Calculated properties

We ran r2SCAN on Ag3CuCa2 (Fmmm) and found that its unit cell volume is 1075 Å³, its number of atoms in the cell is 48 and its volume per atom is 22.40 Å³. When Sn2RbSb2 (R-3m) is calculated with r2SCAN+rVV10, the unit cell volume (hexagonal axes) is 516.6 Å³ and the number of atoms in the cell is 15. We ran r2SCAN on Ti7Se (Fm-3m) and found that its unit cell volume (Z = 4) is 529.9 Å³ and its volume per atom is 16.56 Å³. When Si4GeSn3 (Pmm2) is calculated with r2SCAN, the unit cell volume is 204.0 Å³ and the number of formula units Z is 1. When Fe4As4SbP3 (Cm) is calculated with PBEsol, the unit cell volume is 344.0 Å³ and the number of atoms in the cell is 24. When Pb2SrTe3 (Immm) is calculated with PBEsol, the unit cell volume is 414.0 Å³ and the number of atoms in the cell is 12. We ran r2SCAN on Ga2NiSc (Cmcm) and found that its unit cell volume is 244.6 Å³, its number of formula units Z is 4 and its volume per atom is 15.29 Å³. When ZnS (P63/mmc) is calculated with PBEsol, the unit cell volume (4 atoms) is 63.95 Å³. We ran GFN1-xTB (tight binding) on Si3Ge2C (Cmc21) and found that its unit cell volume (24 atoms) is 434.6 Å³. When Cu2TaMg (Fm-3m) is calculated with LDA, the unit cell volume (Z = 4) is 222.9 Å³. When Ta5Mo2 (R-3m) is calculated with vdW-DF-cx, the unit cell volume (hexagonal axes, Z = 3) is 357.7 Å³. We ran r2SCAN on RuFeRbAs2 (I-4m2) and found that its unit cell volume is 220.2 Å³ and its number of formula units Z is 2.